First-principles data

Ti₃WTaC₅ (space group R3m), lattice fixed to that of ZrWTi₃C₅; PBEsol+DMFT; electronic heat capacity coefficient γ: 8.33 mJ/(mol K²)
PtTiS₂Te₂ (space group P1); PBEsol+DMFT; electronic heat capacity coefficient γ: 1.992 mJ/(mol K²)
zircon-type CrLuO₄; PBEsol+DMFT; electronic heat capacity coefficient γ: 40.188 mJ/(mol K²)
CuSr₂O₃ (space group Immm); PBEsol+DMFT; electronic heat capacity coefficient γ: 2.712 mJ/(mol K²)
Sn₂VTiS₈ (space group P2/m), +2% (001) biaxial strain; PBEsol+DMFT; electronic heat capacity coefficient γ: 32.48 mJ/(mol K²)
VLaGeN (space group P4/nmm); PBEsol+DMFT; electronic heat capacity coefficient γ: 5.932 mJ/(mol K²)
InNi₄Gd (space group F4̄3m); PBEsol+DMFT; electronic heat capacity coefficient γ: 13.404 mJ/(mol K²)
GaCr₂C MAX phase (space group P6₃/mmc), -3% (0001) biaxial strain; PBEsol+DMFT; electronic heat capacity coefficient γ: 8.612 mJ/(mol K²); vs expt.: unstrained GaCr2C (Cr2AlC type, P63/mmc): Sommerfeld coefficient 20.248 mJ/(mol K²) (specific heat)
RuPd₅ (space group Cmmm); PBEsol+DMFT; electronic heat capacity coefficient γ: 34.368 mJ/(mol K²)
AlNb₂ZrC₂ (space group P6₃/mmc); PBEsol+DMFT; electronic heat capacity coefficient γ: 4.014 mJ/(mol K²)
Pt₃Co₃ReMn₂V₃ (space group P1̄), -1.5% (100) biaxial strain; PBEsol+DMFT; electronic heat capacity coefficient γ: 88.96 mJ/(mol K²)
V₄N₃ (space group R3̄m); PBEsol+DMFT; electronic heat capacity coefficient γ: 18.032 mJ/(mol K²)